formula & symmetry & functional & result \\
\hline
NiScSi & No. 62 & r²SCAN & unit-cell volume (12 atoms) 176.6 Å³ \\
AgIn2Se3I & P1 & PBEsol & unit-cell volume 210.6 Å³; number of atoms in the cell 7; volume per atom 30.09 Å³ \\
Al2K2O7Sb2 & No. 164 & PET-MAD-S 1.6 (machine-learned potential) & unit-cell volume (Z = 1) 221.5 Å³ \\
Gd2PdGa12 & P4/nbm & PBE+U & unit-cell volume (30 atoms) 584.4 Å³ \\
LiLuPdSn & No. 216 & HSE06 & unit-cell volume (Z = 4) 292.0 Å³; volume per atom 18.25 Å³ \\
AsBiO3 & No. 9 & r2SCAN+D4 & unit-cell volume 312.8 Å³; number of atoms in the cell 20 \\
FeSbO4 & F222 & MACE-MPA-0 (machine-learned potential) & unit-cell volume (Z = 4) 311.0 Å³; volume per atom 12.96 Å³ \\
WTiSSe3 & C2/m & rev-vdW-DF2 & unit-cell volume 493.5 Å³; number of formula units Z 4 \\
Ba2LiO4Sc & No. 123 & r2SCAN+U & unit-cell volume (8 atoms) 135.9 Å³ \\
CdInTi10 & No. 12 & PBEsol & unit-cell volume 412.2 Å³; number of atoms in the cell 24 \\
In5P3As2 & I-4m2 & PET-OMat-S (machine-learned potential) & unit-cell volume 553.9 Å³; number of formula units Z 2; volume per atom 27.70 Å³ \\
H4LiNa3 & No. 221 & PET-OMAD-S (machine-learned potential) & unit-cell volume 99.88 Å³; number of formula units Z 1 \\
Mo2NbS8Ta & No. 44 & GFN1-xTB (tight binding) & unit-cell volume 412.3 Å³; number of formula units Z 2; volume per atom 17.18 Å³ \\
SrLaMgRuO6 & Pc & r²SCAN & unit-cell volume (Z = 2) 245.0 Å³ \\
β-indium(II) selenide & - & PBE+D3(BJ) & unit-cell volume 236.3 Å³; number of formula units Z 4 \\
AgBaN2 & No. 123 & r²SCAN & unit-cell volume 69.83 Å³; number of formula units Z 1 \\